r2SCAN+SOC predicts that electrons in Cs2LiVS4 in Fddd has a (S²σ/τ)_max at T = 300 K of 5.1 ×10¹⁰ W/(m K² s), a (S²σ/τ)_max at T = 600 K of 13 ×10¹⁰ W/(m K² s) and a (S²σ/τ)_max at T = 900 K of 18 ×10¹⁰ W/(m K² s). HSE06+SOC predicts that hole transport in IrSbSe in #29 has a (S²σ/τ)_max at T = 300 K of 30 ×10¹⁰ W/(m K² s), a (S²σ/τ)_max at T = 600 K of 57 ×10¹⁰ W/(m K² s) and a (S²σ/τ)_max at T = 900 K of 69 ×10¹⁰ W/(m K² s). r2SCAN+SOC predicts that hole transport in GeSb2Te4 in #160 (remark: The undoped crystal's own electrons and holes change the coefficient by 10 μV/K or more up to 10¹⁹ per cm³ at 300 K, up to 10²⁰ at 600 K and up to 10²⁰ at 900 K, and the second set's often at heavier doping and lower temperature too. Those values hang on the overlap, and on giving electrons and holes the same relaxation time. r2SCAN can close a real gap. HSE06 gives these bands no gap) has a maximum power factor per unit relaxation time (PF/τ) for Seebeck magnitudes ≥ 100 μV/K at 600 K of 18 ×10¹⁰ W/(m K² s). r2SCAN+SOC gives holes in Na2ZnGe2S6 in Cc a (S²σ/τ)_max at T = 300 K of 4.3 ×10¹⁰ W/(m K² s), a (S²σ/τ)_max at T = 600 K of 8.1 ×10¹⁰ W/(m K² s) and a (S²σ/τ)_max at T = 900 K of 9.3 ×10¹⁰ W/(m K² s). HSE06+SOC predicts that conduction electrons in ScAgBaS3 in #11 has a (S²σ/τ)_max at T = 300 K of 4.6 ×10¹⁰ W/(m K² s), a (S²σ/τ)_max at T = 600 K of 12 ×10¹⁰ W/(m K² s) and a (S²σ/τ)_max at T = 900 K of 18 ×10¹⁰ W/(m K² s). HSE06+SOC gives conduction electrons in SrS3 in #113 a maximum power factor per unit relaxation time (PF/τ) for Seebeck magnitudes ≥ 100 μV/K at 300 K of 7.5 ×10¹⁰ W/(m K² s). r2SCAN+SOC gives hole transport in ZnCl2 in #122 a (S²σ/τ)_max at T = 300 K of 19 ×10¹⁰ W/(m K² s), a (S²σ/τ)_max at T = 600 K of 44 ×10¹⁰ W/(m K² s) and a (S²σ/τ)_max at T = 900 K of 55 ×10¹⁰ W/(m K² s). HSE06+SOC gives hole transport in AlZnLa3S7 in #173 a (S²σ/τ)_max at T = 300 K of 6.7 ×10¹⁰ W/(m K² s), a (S²σ/τ)_max at T = 600 K of 17 ×10¹⁰ W/(m K² s) and a (S²σ/τ)_max at T = 900 K of 23 ×10¹⁰ W/(m K² s). HSE06+SOC gives conduction electrons in MgCN2 in #166 a (S²σ/τ)_max at T = 300 K of 14 ×10¹⁰ W/(m K² s), a (S²σ/τ)_max at T = 600 K of 39 ×10¹⁰ W/(m K² s) and a (S²σ/τ)_max at T = 900 K of 70 ×10¹⁰ W/(m K² s). r2SCAN+SOC predicts that holes in SrRh2Ga2 in Fddd (remark: The undoped crystal's own electrons and holes change the coefficient by 10 μV/K or more up to 10¹⁹ per cm³ at 300 K, up to 10²⁰ at 600 K and up to 10²¹ at 900 K, and the second set's often at heavier doping and lower temperature too. Those values, of which some even have their sign reversed, hang on the gap, and on giving electrons and holes the same relaxation time. HSE06 gives these bands a gap of 0.05 eV) has a (S²σ/τ)_max at T = 300 K of 40 ×10¹⁰ W/(m K² s), a (S²σ/τ)_max at T = 600 K of 86 ×10¹⁰ W/(m K² s) and a (S²σ/τ)_max at T = 900 K of 87 ×10¹⁰ W/(m K² s). HSE06+SOC predicts that electrons in C2H3CuN4S in P21/c (remark: The electrons are so heavy that they may hop rather than move in bands, which the calculation assumes) has a (S²σ/τ)_max at T = 300 K of 8.4 ×10¹⁰ W/(m K² s), a (S²σ/τ)_max at T = 600 K of 11 ×10¹⁰ W/(m K² s) and a (S²σ/τ)_max at T = 900 K of 10 ×10¹⁰ W/(m K² s). HSE06+SOC gives hole transport in La3BO3S3 in #2 a (S²σ/τ)_max at T = 300 K of 4.9 ×10¹⁰ W/(m K² s), a (S²σ/τ)_max at T = 600 K of 11 ×10¹⁰ W/(m K² s) and a (S²σ/τ)_max at T = 900 K of 17 ×10¹⁰ W/(m K² s).